Simulation summary

r²SCAN gives the (1 0 0) surface plane of Au5Ni (C2/m, no. 12) (8.7-Å-thick slab) a density of states within about 0.2 eV of the Fermi level of 0.560 states/eV per atom.
optB88-vdW predicts that Ag2Si (R-3m, no. 166) (at the lattice parameters of Li2Si) has a density of states within about 0.2 eV of the Fermi level of 0.232 states/eV per atom.
PBEsol predicts that HgZn3S3Te (Pmm2, no. 25) (at the lattice parameters of Cd3HgS3Te) has a density of states within about 0.2 eV of the Fermi level of 0.052 states/eV per atom.
PBEsol predicts that AuCd-type IrMo has a density of states within about 0.2 eV of the Fermi level of 0.681 states/eV per atom, a mean Fermi velocity of 5.678 10⁵ m/s, a Drude plasma energy (mean over directions) of 7.001 eV and a resistivity times mean free path, ρλ (mean over directions) of 6.644 10⁻¹⁶ Ω m².